formula  symmetry  functional  cell volume (Z = 4) [Å³]
cubic Ti<sub>12</sub>Mn<sub>12</sub>N<sub>5</sub>  F-43m  DFT (PBEsol)  1335